First-principles data

Task: estimate the PET-MAD-S 1.6 (machine-learned potential) result for monoclinic HfO8Ti2Zr (P2).
Answer: cell volume V 153.4 Å³, number of formula units Z 1 and volume per atom 12.78 Å³